First-principles data

mBEEF gives Hg4BiSb7 in #156 a unit cell volume (Z = 1) of 345.8 Å³.